Simulation summary

When a two-dimensional structure of 3R-MoS$_2$ (1L) is calculated with PET-OMat-S+D3(BJ) (machine-learned potential), the cleavage energy is 0.48 J/m2.

We ran rev-vdW-DF2 on a two-dimensional structure of α-OSn (P4/nmm) (2 layers thick) and found that its cleavage energy is 0.42 J/m2.

We ran PBE+D3(BJ) on a sheet of Bi3SbSeTe5 (Pm) (2 layers) and found that its cleavage energy is 0.44 J/m2.

When a sheet of BN (P-6m2) (1 layer) is calculated with DFT-LDA, the cleavage energy is 0.16 J/m2.

We ran DFT-LDA on a two-dimensional structure of hexagonal graphite (C) (5 layers thick) (remark: doubtful) and found that its cleavage energy is 0.20 J/m2.

We ran optB88-vdW on a two-dimensional structure of 1T-Se$_2$Ta (2 layers thick) and found that its cleavage energy is 0.45 J/m2.

We ran PBE+D3(BJ) on a sheet of MnBiInTe4 (R3m) (2 layers) and found that its cleavage energy is 0.48 J/m2.

When a sheet of 2H-MoTe2 (P63/mmc) (2 layers) is calculated with DFT-LDA, the cleavage energy is 0.24 J/m2.

When a free-standing 2D crystal of Ga₄Te₂SeS (No. 6) (1 layer) is calculated with PET-OMAD-S+D3(BJ) (machine-learned potential), the cleavage energy is 0.47 J/m2.

We ran PET-OMAD-S+D3(BJ) (machine-learned potential) on a two-dimensional structure of rhombohedral ClNZn$_2$ (R3m) (3 layers thick) and found that its cleavage energy is 0.50 J/m2.

We ran PET-OMAD-S+D3(BJ) (machine-learned potential) on a two-dimensional structure of trigonal Ga$_2$SSe (P3m1) (4 layers thick) and found that its cleavage energy is 0.49 J/m2.

When a two-dimensional structure of orthorhombic FOV (Pmmn) (1L) is calculated with SevenNet-l3i5+D3(BJ) (machine-learned potential), the cleavage energy is 0.58 J/m2.

We ran PBE+D3(BJ) on a two-dimensional structure of orthorhombic Cl$_4$N$_4$Ti$_3$Zr (Cmm2) (1L) and found that its cleavage energy is 0.27 J/m2.

We ran DFT-LDA on a two-dimensional structure of rhombohedral Bi$_2$GeSe$_2$Te$_2$ (R3m) (2 layers thick) and found that its cleavage energy is 0.31 J/m2.

We ran MACE-MPA-0+D3(BJ) (machine-learned potential) on a two-dimensional structure of rhombohedral Br$_2$Ni (R-3m) (3 layers thick) and found that its cleavage energy is 0.29 J/m2.

When a two-dimensional structure of monoclinic As$_4$I$_3$P$_3$ (Cm) (1L) is calculated with PBE+D3(BJ), the cleavage energy is 0.39 J/m2.